compound; space group; theory; result
monoclinic InGaAl8As4P6; Pm; PBEsol; unit cell volume (20 atoms) 436.8 Å³
orthorhombic Ni2Si; -; r2SCAN; "unit-cell volume 127.8 Å³; number of formula units Z 4"
orthorhombic Hf3Zr5O4; Imm2; PBEsol; "conventional cell volume 370.1 Å³; number of formula units Z 2"
double perovskite NaBa2O6I; -; HSE06; "cell volume V 579.9 Å³; number of atoms in the cell 40"
Mn2Rh2S5; P3m1; r2SCAN+rVV10; conventional cell volume (Z = 4) 628.2 Å³
rhombohedral InAl3P3Sb; R3m; PBEsol; "conventional cell volume (hexagonal axes) 567.7 Å³; number of formula units Z 3"
orthorhombic MgInNO; Pmc21; LDA; "unit cell volume 110.1 Å³; number of formula units Z 2; volume per atom 13.76 Å³"
trigonal Sr2Bi2S5; P-3m1; r2SCAN+rVV10; unit cell volume (Z = 1) 239.7 Å³
cubic Tl3SbCl6; Fm-3m; PBE; unit-cell volume (40 atoms) 1450 Å³
trigonal Ti4Si2CN; P-3m1; HSE06; volume of the conventional unit cell (8 atoms) 98.87 Å³
AuAgSn2; P-3m1; PET-MAD-S 1.6 (machine-learned potential); unit cell volume (4 atoms) 92.81 Å³
tetragonal MgCdPb2P4; I-4; PBEsol; "cell volume 421.7 Å³; number of formula units Z 2"
tetragonal Zr2Pt9Bi; P4/mmm; r2SCAN; "cell volume V 201.2 Å³; number of formula units Z 1"
orthorhombic Cs2SnTe4; Pnma; r2SCAN+rVV10; "cell volume 1167 Å³; number of formula units Z 4; volume per atom 41.67 Å³"
orthorhombic Nb3SbO8F4; Pmm2; HSE06; unit cell volume (16 atoms) 239.7 Å³
ScAl3B2N6; P1; PET-MAD-S 1.6+D3(BJ) (machine-learned potential); "unit cell volume 108.7 Å³; number of formula units Z 1"